Calculated properties

We ran r2SCAN+rVV10 on BiInWSe5 [P-3] and found that its volume of the conventional unit cell (Z = 8) is 1630 Å³.
When Ta4C3N [I4/mmm] is calculated with DFT (r2SCAN), the volume of the conventional unit cell (16 atoms) is 176.0 Å³.
When Y2Co4AlGa3 [Amm2] is calculated with MACE-MPA-0 (machine-learned potential), the volume of the conventional unit cell is 327.5 Å³ and the number of formula units Z is 2.
When ScHfP2 [I4_1/amd] is calculated with DFT (PBEsol), the volume of the conventional unit cell (16 atoms) is 282.0 Å³.
We ran MACE-MPA-0 (machine-learned potential) on YLuSi2O7 [C2] and found that its volume of the conventional unit cell is 287.4 Å³, its number of atoms in the cell is 22 and its volume per atom is 13.06 Å³.
We ran DFT (r2SCAN) on K2PtBr4 [P4/mmm] and found that its volume of the conventional unit cell (Z = 1) is 237.7 Å³.
We ran DFT (PBEsol) on Ru4Ta3NbC6 [P1] and found that its volume of the conventional unit cell (14 atoms) is 162.7 Å³.
We ran DFT (r2SCAN) on chalcopyrite CuAlSe2 [I-42d] and found that its volume of the conventional unit cell (Z = 4) is 345.6 Å³.
We ran MACE-MPA-0 (machine-learned potential) on SiGe [P1] and found that its volume of the conventional unit cell (8 atoms) is 157.4 Å³ and its volume per atom is 19.67 Å³.
We ran hybrid DFT (HSE06) on Sr2CoZnO2Te2 [P3m1] and found that its volume of the conventional unit cell is 188.2 Å³ and its number of formula units Z is 1.
We ran DFT (r2SCAN) on Lu2SnC [P6_3/mmc] and found that its volume of the conventional unit cell (Z = 2) is 164.0 Å³ and its volume per atom is 20.50 Å³.
We ran DFT (r2SCAN) on V3Sb4 [C2/m] and found that its volume of the conventional unit cell is 297.9 Å³ and its number of formula units Z is 2.
When LaZnPS [R-3m] is calculated with MACE-MPA-0 (machine-learned potential), the volume of the conventional unit cell (hexagonal axes, 24 atoms) is 560.1 Å³.
When GaAl3SbAs3 [P3m1] is calculated with MS1, the volume of the conventional unit cell is 198.5 Å³ and the number of formula units Z is 1.
When La4ZnSe3 [I4/mmm] is calculated with r2SCAN+rVV10, the volume of the conventional unit cell is 457.8 Å³, the number of atoms in the cell is 16 and the volume per atom is 28.61 Å³.
When CaY3CuAu3Si4 [P-6m2] is calculated with DFT (r2SCAN), the volume of the conventional unit cell (12 atoms) is 246.2 Å³.
When Co [Fm-3m] is calculated with DFT (PBE), the volume of the conventional unit cell (4 atoms) is 43.49 Å³ and the volume per atom is 10.87 Å³.
When CaBe2N2 [I4/mcm] is calculated with PET-OMAD-S (machine-learned potential), the volume of the conventional unit cell is 205.7 Å³ and the number of formula units Z is 4.
We ran DFT (PBEsol) on Sc2GaN3 [Immm] and found that its volume of the conventional unit cell (Z = 2) is 128.1 Å³ and its volume per atom is 10.68 Å³.
We ran r2SCAN+rVV10 on Pb10Hf3Sn7O30 [R3] and found that its volume of the conventional unit cell (hexagonal axes, 150 atoms) is 2043 Å³.
When Mg8Zr [I4/mmm] is calculated with r2SCAN+rVV10, the volume of the conventional unit cell (18 atoms) is 398.7 Å³.
When ScZrCo [Cmc2_1] is calculated with DFT (r2SCAN), the volume of the conventional unit cell is 232.0 Å³ and the number of atoms in the cell is 12.
We ran PET-OMat-S (machine-learned potential) on Ga4As3P [Pmm2] and found that its volume of the conventional unit cell is 184.3 Å³ and its number of formula units Z is 1.
When inverse perovskite LiBaH3 is calculated with rev-vdW-DF2, the volume of the conventional unit cell (Z = 1) is 62.85 Å³.